At the optB86b-vdW level, Nb3Au2 [I4/mmm] shows a cell volume of 175.7 Å³ and a number of formula units Z of 2.
At the PET-OMAD-S (machine-learned potential) level, YPd [Cmcm] shows a cell volume (Z = 4) of 172.4 Å³.
At the MACE-MPA-0 (machine-learned potential) level, B4SbAsP2 [Pm] shows a cell volume of 223.2 Å³, a number of formula units Z of 2 and a volume per atom of 13.95 Å³.
According to PBEsol, Ti8MnWCo2 [C2/m] has a cell volume (24 atoms) of 343.8 Å³.
According to r²SCAN+rVV10, AgBi2F12 [P-1] has a cell volume (15 atoms) of 213.6 Å³ and a volume per atom of 14.24 Å³.
At the SCAN level, NbSF2 [P4/mmm] shows a cell volume (4 atoms) of 79.38 Å³ and a volume per atom of 19.84 Å³.
According to PBEsol, LiF (lithium fluoride) [Pm-3m] has a cell volume of 16.12 Å³ and a number of formula units Z of 1.
At the LAK level, Y2AsPSe8 [I-4m2] shows a cell volume of 707.0 Å³ and a number of atoms in the cell of 24.
At the r2SCAN level, Y3AgIn2 [P4/mmm] shows a cell volume of 154.1 Å³, a number of atoms in the cell of 6 and a volume per atom of 25.68 Å³.
At the r2SCAN level, SnGeO4 [Cmmm] shows a cell volume of 128.7 Å³ and a number of formula units Z of 2.
According to r2SCAN, SrPdO3 [P6_3mc] has a cell volume of 139.4 Å³ and a number of formula units Z of 2.
According to r2SCAN, FeNi4 [Immm] has a cell volume of 107.8 Å³ and a number of formula units Z of 2.
At the EAM (force field) level, PtPd3 [R-3m] shows a cell volume (hexagonal axes) of 176.2 Å³ and a number of formula units Z of 3.
According to PBEsol, AgGaOSe [R3m] has a cell volume (hexagonal axes, 12 atoms) of 183.6 Å³.
According to rev-vdW-DF2, paraelectric SbSI [Pnma] has a cell volume of 358.8 Å³ and a number of atoms in the cell of 12.
At the HSE06 level, SrCaGeS4 [Fdd2] shows a cell volume (Z = 8) of 1476 Å³ and a volume per atom of 26.36 Å³.
According to LDA, La2TeSeCl2 [Pmm2] has a cell volume of 197.5 Å³, a number of formula units Z of 1 and a volume per atom of 32.92 Å³.
At the r2SCAN level, Sr2TaSnO6 [Fm-3m] shows a cell volume of 573.5 Å³ and a number of formula units Z of 4.
At the PBEsol level, Ba2CdTe3 [Pnma] shows a cell volume (24 atoms) of 869.6 Å³.
According to r²SCAN+D3(BJ)-ATM, In5P2Sb3 [I-4m2] has a cell volume of 616.1 Å³ and a number of atoms in the cell of 20.
According to r²SCAN+rVV10, Sn2(BF4)Cl3 [P31m] has a cell volume of 186.2 Å³ and a number of atoms in the cell of 10.
At the r2SCAN level, Sr2Pd6Si [R-3m] shows a cell volume (hexagonal axes) of 501.1 Å³, a number of formula units Z of 3 and a volume per atom of 18.56 Å³.
At the r2SCAN level, RbAlSn [P4/nmm] shows a cell volume of 193.8 Å³, a number of formula units Z of 2 and a volume per atom of 32.30 Å³.
According to r2SCAN, Sr2MgTeO6 [R-3] has a cell volume (hexagonal axes) of 373.5 Å³ and a number of atoms in the cell of 30.